First-principles data

crystal  space group  functional  principal EFG component V_zz at the Co site [×10²¹ V/m²]  principal EFG component V_zz at the Rh site [×10²¹ V/m²]  EFG asymmetry parameter η at the Rh site  principal EFG component V_zz at the O site [×10²¹ V/m²]  EFG asymmetry parameter η at the O site  absolute value of eQV_zz/h at the oxygen nucleus [MHz]
CoRh2O4  Fd-3m  r2SCAN+U  0.00  -2.32  0.00  0.097  0.00  0.060